First-principles data

compound & space group & functional & result \\
\hline
NiCuPTe2 & Cmc21, #36 & PBEsol & formation energy -0.09 eV atom⁻¹ \\
intermetallic Mg3Pt2 & Immm, #71 & r2SCAN & ⟨V_Bader⟩(Mg) 6.2 Å³; ⟨V_Bader⟩(Pt) 35.0 Å³ \\
intermetallic Sc2MgRh3 & P-3m1, #164 & r2SCAN & nearest-neighbour bond length d(Sc–Rh) 2.70 Å; nearest-neighbour bond length d(Mg–Rh) 2.73 Å \\
Gd2PoS2 & P-3m1, #164 & r2SCAN+rVV10 & hole effective mass in the ab plane 0.75 m₀; effective hole mass along the crystallographic c axis 1.3 m₀ \\